Computed values

At the r2SCAN meta-GGA level, Cu2MgP4 in No. 70 shows a ⟨V_Bader⟩(Mg) of 6.9 Å3, a ⟨V_Bader⟩(Cu) of 13.8 Å3 and a ⟨V_Bader⟩(P) of 20.4 Å3.